Simulation summary

crystal & symmetry & system & method & Seebeck coefficient at 900 K and a carrier concentration of 1e+18 cm⁻³ [μV/K] & Seebeck coefficient at 900 K and a carrier concentration of 1e+19 cm⁻³ [μV/K] & Seebeck coefficient at 900 K and a carrier concentration of 1e+20 cm⁻³ [μV/K] \\
\hline
Ag2InAlSe4 & I-4 & electrons & HSE06 with spin–orbit coupling & -394 & -206 & -72 \\